First-principles data

ZrSn2N4 (space group Imma) by r²SCAN+rVV10 -> cell volume (28 atoms) 373.2 Å³
Ga3PSb2 (space group I-4m2) by LDA -> cell volume 298.8 Å³, number of formula units Z 2
U4Si3 (space group C2/m) by r2SCAN -> cell volume 527.8 Å³, number of atoms in the cell 28
K2NbCl3Br3 (space group R3m) by PBE -> cell volume (hexagonal axes) 846.6 Å³, number of formula units Z 3